First-principles data

Cu3PSe2S2 (Pmn21) was studied in r²SCAN shifted to the HSE06 gap, where its refractive index at long wavelengths equals 2.99, its electronic permittivity equals 8.97, its refractive index at 589 nm equals 3.51, its birefringence at long wavelengths equals 0.133, its birefringence at 589 nm equals 0.382 and its onset of direct absorption at 1 per μm equals 1.69 eV.
PuHCl (R-3m) was studied in HSE06, where its calculated band gap equals 1.1 eV.